First-principles data

tetragonal Ba2Bi in I4/mmm | r2SCAN+rVV10 | plasma frequency along the a axis 2.25 eV | ħω_p,b 2.25 eV | plasma frequency along the c axis 0.52 eV | ħω_p (largest principal component) 2.25 eV